Simulation summary

SnGeS2 [Pmn21] by r2SCAN+rVV10 → bulk modulus B0 32 GPa